crystal & space group & method & unit cell volume (hexagonal axes) [Å³] & number of formula units Z \\
\hline
Co3NiSi4 & R3 & r2SCAN meta-GGA & 255.4 & 3 \\